First-principles data

SevenNet-0 (machine-learned potential) gives Pt3Ru5 in C2/m a Hill-averaged shear modulus GH of 41.43 GPa, a Hill-averaged Young's modulus of 118.7 GPa, a Voigt-Reuss-Hill Poisson ratio ν_VRH of 0.432, a longitudinal wave velocity of the polycrystalline aggregate of 4.732 km s⁻¹, a polycrystalline shear wave velocity of 1.637 km s⁻¹ and a Debye temperature (elastic) of 226.5 K.
r²SCAN predicts that fluorite CdF2 in Fm-3m has a frequency of the lowest Γ-point optical mode (negative values denote imaginary frequencies) of 231.8 cm^-1.
r²SCAN gives Ca2AuGa3 in Cm a Fermi-level density of states of 0.40 per eV per atom.
SevenNet-0 (machine-learned potential) gives BaAu2GaGe in I-4m2 (-2.25% biaxial strain in the (110) plane) a frequency of the lowest Γ-point optical mode (negative values denote imaginary frequencies) of 43.11 cm^-1.
r2SCAN+rVV10 gives InGe2Sb in I-42d a net spin moment of 0.0 μB/atom.
r2SCAN+rVV10 predicts that a randomly substituted solid solution of GaSb0.978N0.022 in F-43m has an enthalpy of mixing of 26.2 meV atom⁻¹, a regular-solution coefficient of the mixing energy of 2.409 eV per shared site, a density of 5.63 g cm⁻³ and a deviation from Vegard's law, (V − V_Vegard)/V_Vegard of 0.0 %.
r2SCAN+rVV10 predicts that Cl6KOs in R-3 has an unsigned on-site spin magnetic moment (Os, w/ SOC) of 1.52 Bohr magnetons.
SCAN predicts that Cs2H6Si in Fm-3m has a harmonic mean of the directional hole effective masses of 2.010 mₑ.
r2SCAN+U gives TlNp2Cl7 in C2/m a theoretical direct gap Eg^dir of 2.67 eV and a theoretical E_gap with SO coupling of 2.38 eV.
HSE gives LiRbTe2Zn in I-4m2 a theoretical E_gap of 2.5 eV.
r²SCAN gives CuIrZr in Cmcm a zirconium electric field gradient (Vzz) of 5.84 ×10²¹ V/m², an EFG asymmetry parameter η at the Zr site of 0.22, a magnitude of the Zr quadrupole coupling constant of 24.9 MHz, a highest pure quadrupole resonance frequency of zirconium of 7.39 MHz, a copper electric field gradient (Vzz) of 4.60 ×10²¹ V/m² and an EFG asymmetry parameter η at the Cu site of 0.11.
r²SCAN predicts that Sr2ZnIn3 in Cm has an avg. Bader vol. (Sr) of 21.3 Å³, an avg. Bader vol. (Zn) of 25.2 Å³ and an avg. Bader vol. (In) of 33.6 Å³.
HSE06+SOC predicts that electrons in the conduction band of BiOS in I4/mmm has a maximum power factor per unit relaxation time (PF/τ) at 300 K of 3.7 ×10¹⁰ W/(m K² s), a maximum power factor per unit relaxation time (PF/τ) at 600 K of 9.3 ×10¹⁰ W/(m K² s) and a maximum power factor per unit relaxation time (PF/τ) at 900 K of 16 ×10¹⁰ W/(m K² s).
HSE gives Ta2InAl in I-4m2 (remark: doubtful: it includes the strain energy of another functional's geometry) an enthalpy of formation of 0.0 eV/atom.
GGA-PBEsol predicts that CFe2MnSc in P4/mmm (remark: doubtful) has a net spin moment of 0.7 μB/atom.
r2SCAN+rVV10 predicts that BrCeFI in R3m has a net spin moment of 0.0 μB/atom.
HSE predicts that the nitrogen–yttrium complex (N_O–Y_La) in hexagonal La2O3 (remark: the host may rearrange around N_O–Y_La(+5); N_O–Y_La(+5) may not be converged; the host may rearrange around N_O(+5); N_O(+5) may not be converged) has an Eb for N_O (q = +5) + Y_La (q = 0) ⇌ (N_O–Y_La) (q = +5) (positive = bound) of 0.66 eV.
r²SCAN predicts that Rh2ScSn in P4/mmm has a 5p-projected electron count per Sn site in the occupied bands of 2.7 and a normalized first moment of the occupied Sn 5p projected density of states about EF of -4.31 eV.
LDA gives SiV3 in P4/mmm a D(E) averaged from about 0.2 eV below to about 0.2 eV above EF of 0.990 states/eV per atom and an avg. Fermi velocity vF of 2.324 10⁵ m/s.
r²SCAN predicts that F5GaMg in C222_1 has a largest electro-optic tensor element rij of 0.56 pm/V, a largest EO figure of merit n³r of 1.73 pm/V and a max. EO figure of merit n³r/εr (εr parallel to the field) of 0.27 pm/V.
r2SCAN+rVV10 predicts that C10H14CuIS2 in C2/m has an electron m* (∥ a) of 2.3 mₑ, a b-axis electron effective mass of 2.5 mₑ and a conduction-band effective mass normal to the (001) plane of 43 mₑ.
r2SCAN+rVV10 gives GaRh4Sc3 in R-3m a D(E) averaged from about 0.4 eV below to about 0.4 eV above EF of 0.299 states/eV per atom.
r²SCAN predicts that zinc-site cadmium (Cd_Zn) in Pd2ScZn3 in P6/mmm (1 in 18) has a D(E) averaged from about 0.4 eV below to about 0.4 eV above EF of 0.514 states/eV per atom.
HSE gives Bi4LaO9Sc in Cm a theoretical Eg (direct) of 3.045 eV.
r²SCAN gives Ba6IrPt in R-3 a shear modulus of elasticity of 8.4 GPa, a tensile modulus of 21.3 GPa, a transverse contraction ratio of 0.26, a density of 5.15 g cm⁻³, an inverse volume compressibility of 14.6 GPa and a universal elastic anisotropy index of 0.54.
LDA gives Al2CrGe in I4/mmm a D(E) averaged from about 0.4 eV below to about 0.4 eV above EF of 0.583 states/eV per atom and a highest spin moment of any atom of 2.125 Bohr magnetons.
HSE gives InNOZn in Pca2_1 a theoretical direct gap Eg^dir of 1.37 eV.
r2SCAN+rVV10 gives C22H12MnO8 in P-1 an average on-site force constant of Mn of 131 N/m, an average on-site force constant of H of 226 N/m, an average on-site force constant of C of 792 N/m and an average on-site force constant of O of 448 N/m.
r2SCAN+U gives FeIn2O8Te in Cmmm (remark: may be too low, without LO-TO splitting) a phonon cut-off frequency ν_max of 789 cm^-1.
r2SCAN+rVV10 with HSE06 band edges predicts that germanium-site antimony (Sb_Ge) in GeK2Se3 in P-1 has an E_ZPL (hole capture, initial charge -1) of 1.48 eV, a structural relaxation energy after a defect of charge -1 captures a hole of 0.54 eV, an avg. phonon energy (h⁺ capture at q = -1) of 16 meV, a lower limit of the Huang-Rhys parameter for hole capture at q = -1 of 33.6, a classical activation energy for non-radiative capture of a hole by the defect with charge -1 of 0.41 eV and an emission maximum assuming radiative hole capture by a center of charge -1 of 0.94 eV.
r²SCAN gives Na8TiP4 in Fd-3m an energy offset between the first and second valence bands of 0.00 eV.
r²SCAN gives RbFe2S3 in Cmcm a m*_DOS (electrons) of 14 mₑ, an effective conduction band density of states (300 K) of 1.2e+21 cm⁻³, an energy difference from the first conduction band to the next with the same spin of 0.00 eV, a hole mass of 6.3 mₑ, a mdh* of 8.1 mₑ and a valence band effective density of states Nv at 300 K of 5.7e+20 cm⁻³.